Calculated properties

At the r²SCAN+U level, FrNiFeF6 (Imma) shows an energy above the convex hull of 0.0 meV atom⁻¹, a calculated density of 5.31 g/cm^3 and a formation energy per atom including spin-orbit coupling of -2.671 eV/atom.

At the r2SCAN level, AgHg2F6 (P42/mnm) shows an energy above the convex hull of 56 meV atom⁻¹, a cohesive energy (E_coh) of 2.47 eV/atom, a calculated density of 7.24 g/cm^3 and a formation energy per atom including spin-orbit coupling of -1.456 eV/atom.

According to r²SCAN+rVV10, Rb2ZrAs2S6 (P-3) has an energy above the convex hull of 0.0 meV atom⁻¹, a cohesive energy (E_coh) of 4.01 eV/atom and a calculated density of 3.40 g/cm^3.

According to r²SCAN+U, Tl2MgNp3O12 (P-1) has an energy above the convex hull of 98 meV atom⁻¹ and a calculated density of 6.96 g/cm^3.

According to r²SCAN+rVV10, CsZnNpS3 (Cmcm) has an energy above the convex hull of 3 meV atom⁻¹, a cohesive energy (E_coh) of 4.38 eV/atom, a calculated density of 5.26 g/cm^3 and a formation energy per atom including spin-orbit coupling of -1.548 eV/atom.

At the r²SCAN+rVV10 level, NaTlZn2Br6 (C2/c) shows an energy above the convex hull of 47 meV atom⁻¹, a cohesive energy (E_coh) of 2.69 eV/atom, a calculated density of 4.40 g/cm^3 and a formation energy per atom including spin-orbit coupling of -1.099 eV/atom.

According to r²SCAN+U+rVV10, Fr3FeCl5 (I4/mcm) has an energy above the convex hull of 15 meV atom⁻¹, a calculated density of 4.71 g/cm^3 and a formation energy per atom including spin-orbit coupling of -1.915 eV/atom.

At the r²SCAN+rVV10 level, CuIn2Se3I (Cm) shows an energy above the convex hull of 20 meV atom⁻¹, a cohesive energy (E_coh) of 3.28 eV/atom, a calculated density of 5.51 g/cm^3 and a formation energy per atom including spin-orbit coupling of -0.565 eV/atom.

At the r²SCAN+rVV10 level, RbDy2Ag3Te5 (Cmcm) (remark: 4f levels left out) shows an energy above the convex hull of 0.0 meV atom⁻¹, a calculated density of 6.90 g/cm^3 and a formation energy per atom including spin-orbit coupling of -1.018 eV/atom.

According to r2SCAN, KCu3Se2 (C2/m) has an energy above the convex hull of 23 meV atom⁻¹, a cohesive energy (E_coh) of 3.45 eV/atom and a calculated density of 5.46 g/cm^3.

At the r²SCAN+U level, MgV4O4(PO4)4 (P-1) shows an energy above the convex hull of 62 meV atom⁻¹ and a calculated density of 3.40 g/cm^3.

According to r2SCAN, Ra2YbBiO6 (Fm-3m) has an energy above the convex hull of 0.0 meV atom⁻¹, a cohesive energy (E_coh) of 4.94 eV/atom, a calculated density of 9.61 g/cm^3 and a formation energy per atom including spin-orbit coupling of -2.477 eV/atom.

According to r²SCAN+U, Ba2PuO2(PO4)2 (C2/m) has an energy above the convex hull of 0.0 meV atom⁻¹ and a calculated density of 5.26 g/cm^3.

At the r²SCAN+U+rVV10 level, HgInVCl6 (C2) shows an energy above the convex hull of 116 meV atom⁻¹, a calculated density of 3.37 g/cm^3 and a formation energy per atom including spin-orbit coupling of -1.178 eV/atom.

According to r²SCAN+U, Mg3Cr4(PO4)6 (P-1) has an energy above the convex hull of 0.0 meV atom⁻¹ and a calculated density of 3.54 g/cm^3.

At the r²SCAN+rVV10 level, TlPbBr3 (R3c) shows an energy above the convex hull of 60 meV atom⁻¹, a cohesive energy (E_coh) of 2.95 eV/atom, a calculated density of 5.82 g/cm^3 and a formation energy per atom including spin-orbit coupling of -0.881 eV/atom.

According to r2SCAN, TiTcFeSb (F-43m) has an energy above the convex hull of 109 meV atom⁻¹, a cohesive energy (E_coh) of 4.78 eV/atom, a calculated density of 9.22 g/cm^3 and a formation energy per atom including spin-orbit coupling of -0.232 eV/atom.

At the r²SCAN+rVV10 level, Cs2K3TlI6 (C2/m) shows an energy above the convex hull of 30 meV atom⁻¹, a cohesive energy (E_coh) of 2.82 eV/atom, a calculated density of 3.96 g/cm^3 and a formation energy per atom including spin-orbit coupling of -1.512 eV/atom.

At the r²SCAN+rVV10 level, CuPtCl6 (C2/m) shows an energy above the convex hull of 10 meV atom⁻¹, a cohesive energy (E_coh) of 2.96 eV/atom, a calculated density of 4.45 g/cm^3 and a formation energy per atom including spin-orbit coupling of -0.701 eV/atom.

According to r²SCAN+U, CaCrSiO5 (C2/c) has an energy above the convex hull of 40 meV atom⁻¹ and a calculated density of 3.77 g/cm^3.

At the r²SCAN+U level, LiCrW2O8 (C2/c) shows an energy above the convex hull of 0.0 meV atom⁻¹ and a calculated density of 7.18 g/cm^3.

According to r²SCAN+U+rVV10, NaMnPuCl6 (P-31c) has an energy above the convex hull of 36 meV atom⁻¹, a calculated density of 3.79 g/cm^3 and a formation energy per atom including spin-orbit coupling of -2.043 eV/atom.

According to r2SCAN, Cs2KCmF6 (P-1) has an energy above the convex hull of 9 meV atom⁻¹, a cohesive energy (E_coh) of 4.59 eV/atom, a calculated density of 5.03 g/cm^3, a M_tot of 7 μB per formula unit and a formation energy per atom including spin-orbit coupling of -3.454 eV/atom.

At the r²SCAN+rVV10 level, C4H7NO2S (P212121) shows an energy above the convex hull of 159 meV atom⁻¹, a cohesive energy (E_coh) of 4.43 eV/atom and a calculated density of 1.67 g/cm^3.